DFT results

We ran band alignment (HSE06, as a correction to r2SCAN+rVV10) on the (010) surface of Mg4CdTe5 (magnesium cadmium telluride) (space group #8) (against: water) and found that its energy difference EC − E(H⁺/H₂) at pH 7 (HSE06, vacuum scale) is 0.89 eV, its OER driving force of photogenerated holes at pH 7 from HSE06 is 0.94 eV and its lower of the HER and OER driving forces at pH 7 for the most stable facet (HSE06) is 0.89 eV.